DFT results

Within r2SCAN, ZrTiO4 (I41/a) (remark: elastically unstable) is found to have a C16 of 60.2 GPa.
orthorhombic Ca₃VN₃(100) covered by monoclinic HfZrO₄(001) [ferroelectric hafnia (100)] was studied in r2SCAN+rVV10, where its work of interfacial separation equals 1.69 J/m², its minimum interfacial distance equals 2.06 Å and its interfacial dipole energy equals 1.61 eV.
Within r2SCAN+U+rVV10, CoRe₂O₈ (P3̄m1) is found to have an abs(m_spin) on Co (SOC) of 2.62 μ_B and a total spin magnetic moment with spin-orbit coupling of 3.00 μB per formula unit.
Within DD-RSH-CAM, As_O in tetragonal perovskite BaTiO₃ (Wyckoff 1b, (x, y, z) = (0.5, 0.5, 0.04)) (remark: further charges may be stable; By its imaginary polar vibration the perfect crystal would distort at 0 K, and these numbers are for the undistorted form) is found to have a (3+/+) thermodynamic transition level above the valence band edge of 2.96 eV, a (3+/+) thermodynamic transition level below the conduction band edge of 1.38 eV, a (+/-) thermodynamic transition level above the valence band edge of 2.98 eV and a (+/-) thermodynamic transition level below the conduction band edge of 1.36 eV.
CeMgPdGe2 (I-4m2) was studied in r2SCAN, where its Ge–Ge nearest-neighbor distance equals 2.47 Å, its shortest Mg–Ge distance equals 2.62 Å, its shortest Pd–Ge distance equals 2.62 Å and its shortest Ce–Ge distance equals 3.22 Å.
Within PET-OMat-S (machine-learned potential), PtGaGe (F-43m) is found to have a volume of 18.3 Å^3/atom.
A (110)-oriented surface of HfBe (Cmcm) (Hf-terminated, with Be beneath) was studied in r2SCAN, where its direction-averaged surface stress (tensile positive) equals 0.8 N/m.
In₂PSb (P3̄m1) was studied in PBEsol, where its volume equals 23.8 Å^3/atom.
Within r2SCAN+rVV10, CsAgCeCl₆ (P3̄1c) is found to have an average QTAIM atomic volume of Cs of 38.5 Å3, an average QTAIM atomic volume of Ag of 18.8 Å3, an average QTAIM atomic volume of Ce of 17.6 Å3 and an average QTAIM atomic volume of Cl of 33.4 Å3.
A neutral Fe vacancy in LuFe2Si2 (I4/mmm) (25-atom cell) was studied in r2SCAN (remark: doubtful), where its electronic density of states near the Fermi level (within about 0.4 eV) equals 0.573 states/eV per atom, its spin polarisation near the Fermi level equals -24.81 %, its total spin moment per cell equals 5.887 μ_B and its maximum local spin moment equals 1.641 μ_B.
CaGa₂Al₄ (P4₂/mnm) was studied in r2SCAN, where its reflectivity for light of wavelength 450 nm equals 74 %, its reflectivity for light of wavelength 550 nm equals 73 %, its reflectivity for light of wavelength 633 nm equals 74 % and its reflectivity for light of wavelength 650 nm equals 74 %.
Within r2SCAN, Y2(CN2)3 (C2/m) is found to have a distance to the convex hull of 0.0 meV atom⁻¹, an atomization energy per atom of 6.37 eV/atom and a mass density of 3.53 g/cm3.
Within PBEsol, Lu₂SnO (P4/nmm) (+3% [110] uniaxial strain) is found to have an electronic density of states near the Fermi level (within about 0.2 eV) of 0.165 states/eV per atom, an E_strain of 10.41 meV atom⁻¹ and an axial stress under uniaxial loading (tensile positive) of 5.537 GPa.
CaInCrF₆ (P312) (lattice parameters set to CaInVF₆ values) was studied in PBEsol (remark: without LO-TO splitting), where its maximum zone-center phonon frequency (no LO-TO splitting) equals 492 1/cm.
Ca₃Ni₂In₇ (Cmmm) was studied in r2SCAN, where its shortest Ni–In distance equals 2.51 Å and its shortest Ca–In distance equals 3.28 Å.
Within r2SCAN and PBEsol+U, Y6NiSi2S14 (P3) is found to have a static relative permittivity of 17.2.
VFe3 (Fm-3m) was studied in r2SCAN, where its slope of ln(magnetic moment) vs. ln(volume) equals 1.12 and its B equals 154 GPa.
Within r2SCAN, the GaN(0001̄)/Ca₂N interface is found to have a γ_int of 0.85 J/m².
Cs₂TeO₄ (Pnma) was studied in r2SCAN, where its C44 equals 1.8 GPa, its C55 equals 11.1 GPa and its C66 equals 8.3 GPa.
Within r2SCAN+U, CaCoF₅ (Cm) is found to have a size of the Co NMR quadrupolar coupling CQ of 191 MHz and a highest Co NQR frequency of 40.4 MHz.
TmBe13 (Fm-3c) was studied in r2SCAN, where its electronic DOS at the Fermi energy equals 0.17 per eV per atom.
Ba₂ZnSi (P2₁/m) was studied in r2SCAN, where its Drude plasma energy ħΩ_p equals 1.06 eV, its root mean square (RMS) electron velocity on the Fermi surface equals 2.32 ×10⁵ m/s, its product of electrical resistivity ρ and carrier mean free path λ equals 111 ×10⁻¹⁶ Ω m², its lowest plasma frequency ωp equals 0.92 eV, its Drude plasma energy (maximum over directions) equals 1.26 eV and its product of resistivity and electron mean free path along the most favourable axis equals 88.2 ×10⁻¹⁶ Ω m².
CsKS₂ (Imm2) was studied in r2SCAN, where its volume equals 38.9 Å^3/atom.
Within HSE06+BSE, RbMgIrCl₆ (P312) is found to have a lowest optically allowed excitonic transition energy of 3.126 eV.
V_Ti⁰ (next to 6 Al, 2 Cu and 4 Ti) in Ti₆CuAl₅ (Cmmm) (relative to the pure elements, supercell of 36 atoms) was studied in PET-OMat-S (machine-learned potential), where its formation energy E_f equals 1.99 eV.
Within r2SCAN + SOC, Zr₄FeAl (P4/mcc) is found to have an orbital moment of Fe for a-axis magnetisation of 0.037 μ_B.
Pnma Ni2Ge(001) on I-42m Cu2HgGeS4(110) was studied in r2SCAN+rVV10 (remark: this method failed a lab check: work of separation), where its work of interfacial separation equals 2.11 J/m².
SrIn₂I₄ (C2/m) was studied in r2SCAN+rVV10, where its effective electron mass in the b direction equals 0.32 m_e, its effective mass of electrons at an angle of 8° to the normal of the ab plane equals 0.51 m_e and its me* at 8° from a equals 1.5 m_e.
Within r2SCAN, the (100) surface of CsDyMo2O8 (P2/c) (ending in half a plane of Cs over O, from the bulk band edges) (remark: 4f levels left out) is found to have an E_vac − E_VBM of 5.20 eV.
Y2Ir4InSi3 (P-4m2) was studied in r2SCAN, where its electron occupation of the 5p subshell per indium atom equals 2.1, its In 5p-band center vs. EF (occupied states) equals -4.20 eV, its electron occupation of the 3p subshell per silicon atom equals 2.8 and its Si 3p-band center vs. EF (occupied states) equals -4.27 eV.
When HfB2 (P6/mmm) is measured, the band gap is 0 eV (a metal, no gap). AlB2-type HfB₂ (P6/mmm) (spin-paired calculation) was studied in r2SCAN, where its calculated bandgap energy equals 0.00 eV.
Within HSE06, Gd₂CN₂O₂ (P3̄m1) (-0.75% (0001) biaxial strain) is found to have a calculated bandgap energy of 5.03 eV.